DFT results

* tetragonal MgBaPH [P4/nmm]: DFT (PBEsol) formation energy -0.83 eV/atom
* Nb3Te [Pm-3n]: DFT (r2SCAN) formation energy -0.23 eV/atom
* trigonal Sn₄Ga₂Pd₃ [P3̄m1]: DFT (r2SCAN) formation energy -0.35 eV/atom
* stillwellite (CeSiBO₅) [P3₁]: r2SCAN+U formation energy -3.33 eV/atom
* Mo2IrB2 [Pnnm]: DFT (r2SCAN) formation energy -0.43 eV/atom
* tetragonal ditantalum boride [I4/mcm]: DFT (r2SCAN) formation energy -0.59 eV/atom
* monoclinic boron sulfide: vdW-DF2 formation energy -0.54 eV/atom [experiment: formation enthalpy = -60.4 kcal/mol, or -0.524 eV/atom (298.15 K, crystalline)]
* Nb2PtAl3 [Cmmm]: r2SCAN+SOC formation energy -0.62 eV/atom
* sulvanite-type copper niobium sulfide: BEEF-vdW formation energy -0.61 eV/atom
* monoclinic OsFeO₄ [C2/m]: r2SCAN+U formation energy -1.41 eV/atom
* cubic TlRbFr₂Cl₆ [Fm3̄m]: r2SCAN+rVV10 formation energy -1.80 eV/atom
* monoclinic H₃O₁₃Zr₂P₃ [C2]: DFT (r2SCAN) formation energy -2.54 eV/atom
* trigonal Sn₂FeSr₃O₉ [P3̄m1]: r2SCAN+U formation energy -2.40 eV/atom
* monoclinic BaSeF [C2/m]: r2SCAN+rVV10 formation energy -2.95 eV/atom
* orthorhombic Pt₈Cr₂Nb [Immm]: DFT (r2SCAN) formation energy -0.42 eV/atom
* orthorhombic AlCuPtPd [Pmmm]: DFT (r2SCAN) formation energy -0.69 eV/atom